Computed values

TiAlN2(001) (P4/mmm) [rock salt (100)] on top of Pb2ZrTiO6(110) (I4mm) [perovskite (100)] was studied in r2SCAN+rVV10 (remark: this method failed a lab check: work of separation), where its ideal work of separation (W_sep) equals 3.41 J/m².

I41/amd Zr9S2(001) on Fm-3m Li3Sb(100) was studied in r2SCAN+rVV10 (remark: this method failed a lab check: work of separation), where its ideal work of separation (W_sep) equals 1.93 J/m².

Within r2SCAN+rVV10, Ag(111) on a rhombohedral perovskite-structured LaAlO3(10−14) substrate (remark: this method failed a lab check: a work of adhesion's change between two substrates) is found to have a separation work of 0.77 J/m², a W_adh (upper limit 2 × metal surface energy) of 0.77 J/m² and a contact angle of 112 degrees.

Within r2SCAN+rVV10, ZrPtGe(001) (Pnma) on top of Ba2NF(0001) (R-3m) (remark: this method failed a lab check: work of separation) is found to have an ideal work of separation (W_sep) of 1.54 J/m².

I4/mmm Gd2BiO2(103) on Fm-3m Au(111) was studied in r2SCAN+rVV10, where its ideal work of separation (W_sep) equals 1.37 J/m², its shortest nearest-neighbour distance across the interface equals 2.60 angstrom and its contact potential Vc equals -1.51 eV.

Within r2SCAN+rVV10, Cu(100) (Fm-3m) on top of Ir(100) (Fm-3m) is found to have an ideal work of separation (W_sep) of 4.44 J/m², a shortest nearest-neighbour distance across the interface of 2.43 angstrom and a contact potential Vc of -0.972 eV.

BaTiO3(110) (P4mm) on top of SrCl2(110) (Fm-3m) was studied in r2SCAN+rVV10, where its ideal work of separation (W_sep) equals 0.83 J/m², its shortest nearest-neighbour distance across the interface equals 2.26 angstrom and its interface dipole Δ equals 1.27 eV.

F-43m GaSb(111)A on R-3m Bi2GeTe4(0001) was studied in r2SCAN+rVV10, where its ideal work of separation (W_sep) equals 0.43 J/m² and its shortest nearest-neighbour distance across the interface equals 2.92 angstrom.

bilayer LuOBr was studied in r2SCAN+rVV10, where its work of adhesion (Wad) equals 0.277 J/m², its interlayer shear stiffness equals 20.2 GPa/nm and its van der Waals gap (nucleus to nucleus) equals 2.84 angstrom.

Within r2SCAN+rVV10, CuAlSe2(110) (I-42d) on top of TlCl(110) (Pm-3m), fit 2 is found to have an ideal work of separation (W_sep) of 0.512 J/m², a shortest nearest-neighbour distance across the interface of 2.20 angstrom and an interface dipole Δ of 1.17 eV.

Within r2SCAN+rVV10, GaAs(110) (F-43m) on top of InP(100) (F-43m), fit 2 is found to have an ideal work of separation (W_sep) of 0.803 J/m², a shortest nearest-neighbour distance across the interface of 2.34 angstrom and an interface dipole Δ of 1.01 eV.

TiH2(112) (I4/mmm) on top of TiO2(100) (P42/mnm) was studied in r2SCAN+rVV10 (remark: this method failed a lab check: work of separation), where its ideal work of separation (W_sep) equals 2.25 J/m².

Within r2SCAN+rVV10, YIr2(111) (Fd-3m) on top of LiO(0001) (P63/mmc) (remark: this method failed a lab check: work of separation) is found to have an ideal work of separation (W_sep) of 6.70 J/m².

WN(0001) (P-6m2) on top of NaMgF3(001) (Pnma) was studied in r2SCAN+rVV10 (remark: this method failed a lab check: work of separation), where its ideal work of separation (W_sep) equals 0.93 J/m².

Ta(110) (Im-3m) on top of HfN(100) (Fm-3m), fit 2 was studied in r2SCAN+rVV10, where its ideal work of separation (W_sep) equals 3.02 J/m², its shortest nearest-neighbour distance across the interface equals 2.31 angstrom and its contact potential Vc equals 2.79 eV.

Within r2SCAN+rVV10, Ac(111) (Fm-3m) on top of AlF3(01-12) (R-3c), fit 3 (remark: this method failed a lab check: work of separation) is found to have an ideal work of separation (W_sep) of 1.17 J/m².

Within r2SCAN+rVV10, Sb(0001) (R-3m) on top of BeO(10-10) (P63mc) (remark: this method failed a lab check: work of separation) is found to have an ideal work of separation (W_sep) of 0.312 J/m².

Within r2SCAN+rVV10, Ti5Si3(10-10) (P63/mcm) on top of TiGa3(112) (I4/mmm) is found to have an ideal work of separation (W_sep) of 3.43 J/m², a shortest nearest-neighbour distance across the interface of 2.56 angstrom and a contact potential Vc of -0.396 eV.

Pnma GeSe(100) on Pna21 BeSiN2(010), fit 3 was studied in r2SCAN+rVV10, where its ideal work of separation (W_sep) equals 0.728 J/m², its shortest nearest-neighbour distance across the interface equals 1.96 angstrom and its interface dipole Δ equals -0.0951 eV.

SrY2O4(001) (Pnma) on top of Cu2HgSiSe4(110) (Pmn21) was studied in r2SCAN+rVV10, where its ideal work of separation (W_sep) equals 0.67 J/m², its shortest nearest-neighbour distance across the interface equals 1.86 angstrom and its interface dipole Δ equals -0.78 eV.

TiN(100) (Fm-3m) on top of ZrGeO4(001) (I41/a) was studied in r2SCAN+rVV10 (remark: this method failed a lab check: work of separation), where its ideal work of separation (W_sep) equals 1.29 J/m².

Within r2SCAN+rVV10, P63/mmc LiNbO2(0001) on R-3 ZnTiO3(0001) is found to have an ideal work of separation (W_sep) of 1.88 J/m², a shortest nearest-neighbour distance across the interface of 2.03 angstrom and an interface dipole Δ of -2.14 eV.

Fm-3m CdO(100) on F-43m CdTe(100) was studied in r2SCAN+rVV10, where its ideal work of separation (W_sep) equals 0.698 J/m², its shortest nearest-neighbour distance across the interface equals 2.27 angstrom and its interface dipole Δ equals -0.543 eV.

Within r2SCAN+rVV10, Mg3P2(110) (Ia-3) on top of ZnGa2O4(110) (Fd-3m) is found to have an ideal work of separation (W_sep) of 2.02 J/m², a shortest nearest-neighbour distance across the interface of 1.96 angstrom and an interface dipole Δ of -0.747 eV.

Fe(110) on a SiO2(0001) (quartz type) substrate was studied in r2SCAN+rVV10 (remark: this method failed a lab check: a work of adhesion's change between two substrates), where its separation work equals 0.32 J/m², its W_adh (upper limit 2 × metal surface energy) equals 0.32 J/m² and its contact angle equals 152 degrees. In the lab, Fe on SiO2 shows a work of adhesion of 0.913 J/m² (1873 K, liquid metal, in H2, sessile drop).

Within r2SCAN+rVV10, AlInAs2(100) (P-4m2) [zincblende (110)] on top of ZrO2(100) (P42/nmc) is found to have an ideal work of separation (W_sep) of 1.07 J/m², a shortest nearest-neighbour distance across the interface of 1.72 angstrom and an interface dipole Δ of 2.33 eV.

Within r2SCAN+rVV10, TiIr3(111) (Pm-3m) on top of PbSb2O6(11-20) (P-31m) (remark: this method failed a lab check: work of separation) is found to have an ideal work of separation (W_sep) of 2.66 J/m².

Os(0001) (P63/mmc) on top of As2S3(010) (P21/c) was studied in r2SCAN+rVV10 (remark: this method failed a lab check: work of separation), where its ideal work of separation (W_sep) equals 2.14 J/m².

Cu15Si4(100) (I-43d) on top of Ni2In3(01-11) (P-3m1) was studied in r2SCAN+rVV10, where its ideal work of separation (W_sep) equals 2.36 J/m², its shortest nearest-neighbour distance across the interface equals 2.24 angstrom and its contact potential Vc equals 0.46 eV.

Within r2SCAN+rVV10, Pm-3m ScAl3(111) on P-1 CaGe2O5(100) (remark: this method failed a lab check: work of separation) is found to have an ideal work of separation (W_sep) of 1.70 J/m².

Within r2SCAN+rVV10, GdGaO3(001) (Pnma) on top of CuInS2(110) (I-42d) is found to have an ideal work of separation (W_sep) of 1.30 J/m², a shortest nearest-neighbour distance across the interface of 2.17 angstrom and an interface dipole Δ of -0.789 eV.

a bilayer of IrNiTe4 was studied in r2SCAN+rVV10 (remark: this method failed a lab check: work of separation), where its work of adhesion (Wad) equals 0.729 J/m².